Computed values

Compound, Symmetry, Method, Remark, Mixing enthalpy with respect to P312 RbCdSbCl6 and P312 RbCdSbBr6 [meV per atom]
triclinic RbCdSbBr5Cl, No. 1, rSCAN, doubtful: it includes the strain energy of another functional's geometry, -0.608